[BEEF-vdW against the same structure relaxed again] ScCuSn (space group P63mc), compare: structure: BEEF-vdW energy relative to the lower-energy structure reported in its trial = -5 meV/atom